Task: estimate the mBEEF result for ordered PtIn0.25Ga0.75Ge [P-43m].
Answer: E_f -0.6 eV per atom

Task: estimate the r2SCAN result for ThTeF2 [Pmmn] (-0.8% uniaxial strain along [001]).
Answer: average volume per atom 19 A^3/atom

Task: estimate the r2SCAN result for Ni8GaGe2 [C2/m].
Answer: absolute value of eQV_zz/h at the germanium nucleus 30.8 MHz and highest nuclear quadrupole resonance frequency of germanium 4.88 MHz

Q: What does r2SCAN give for a (100) slab of SnLa2S5 [Pbam] (S termination above S and La)?
A: The S surface-atom displacement along the outward normal, referenced to the slab center is -0.08 Å.

Task: estimate the r2SCAN result for Ga4Ag4Cu [I4/mmm].
Answer: ⟨q_Bader⟩(Cu) 0.10 e, ⟨q_Bader⟩(Ag) -0.14 e and ⟨q_Bader⟩(Ga) 0.12 e

Task: estimate the PBEsol result for Ca3Sr3As4P2 [P-62m].
Answer: average volume per atom 27 A^3/atom

Task: estimate the r2SCAN+rVV10 result for (S8)3(AsI3) [R3m].
Answer: nearest-neighbour spacing d(S–S) 2.05 Å and shortest As–I bond length 2.59 Å

Task: estimate the r2SCAN result for a (0001) slab of Re5Ce12C15 [P-62m] (Ce6Re3C9 termination above Ce6Re2C6).
Answer: WF 3.0 eV

Q: What does HSE06 give for Ca4ZnO5 [I4] (+3.6% shear strain between [001] and [110])?
A: The lowest zone-center optical phonon frequency (negative if imaginary) is 98.08 cm-1.

Task: estimate the r2SCAN+rVV10 result for AgCs4I3 [Cmmm].
Answer: electron density-of-states effective mass 2.4 mₑ, conduction-band effective DOS at 300 K 9.2e+19 per cm³, splitting between the lowest and second-lowest conduction bands 0.30 eV, m_h 4.1 mₑ, density of states effective mass of holes 6.6 mₑ and effective valence band density of states (300 K) 4.3e+20 per cm³

Q: What does rev-vdW-DF2 give for SnZnSi2O6 [R-3]?
A: The directional harmonic mean hole mass ⟨1/m_h*⟩⁻¹ is 0.754 mₑ.

Task: estimate the r2SCAN+rVV10 with HSE06 band edges result for tetragonal Ba3In2O6 (001)/cubic SrS (100).
Answer: valence band discontinuity ΔE_v (positive if higher in Ba3In2O6) -1.39 eV and conduction band discontinuity ΔE_c (positive if higher in Ba3In2O6) -2.69 eV

Task: estimate the r2SCAN result for CaCu5-type Ni5Th.
Answer: K_0 173 GPa

Q: What does r2SCAN with HSE06 band edges give for Zr on Y's site in YVO4 [Cmcm] (remark: further charges may be stable)?
A: The zero-phonon line energy E_ZPL for capture of a hole by the defect with charge 0 is 3.73 eV, the relaxation energy for hole capture in charge state 0 is 1.04 eV, the average phonon energy ⟨ħω⟩ for hole trapping at a defect of charge 0 is 91 meV, the lower bound on the electron–phonon coupling strength (Huang–Rhys S) for hole capture at defect charge 0 is 11.5, the classical hole capture barrier from the configuration coordinate diagram (initial charge 0) is 1.73 eV and the free-to-bound emission peak (radiative hole capture, initial q = 0) is 2.69 eV.

Task: estimate the r2SCAN+U result for Cr2O5P [C2/c] (at 600 K).
Answer: intragranular κ_lat along the a axis (grain size 100 nm) 3.9 W/(m·K), κ_L along b in a single 100 nm grain 2.3 W/(m·K) and lattice thermal conductivity κ_L of an individual 100 nm crystallite along the c axis 2.6 W/(m·K)

Task: estimate the r2SCAN+rVV10 result for CeCsPo2 [R-3m].
Answer: Po 6p orbital occupancy per atom 4.7 and occupied Po 6p band center relative to the valence band maximum -1.75 eV